Calculated properties

Calculations on defect chalcopyrite HgIn2Te4 with r2SCAN+rVV10 yield an E_form of -0.38 eV atom⁻¹. With DFT-r2SCAN, we obtain for Zr3TcOs2 (P-3m1) an E_form of -0.59 eV atom⁻¹.